* Cr₂ZrO₈ (P3̄m1, no. 164): DFT (r2SCAN) non-SOC r2SCAN band gap 2.30 eV
* CuSbS₂ (Pnma, no. 62): DFT (r2SCAN) non-SOC r2SCAN band gap 0.99 eV [experiment: optical gap = 1.5 eV (surface oxidised to antimony oxide, optical measurements)]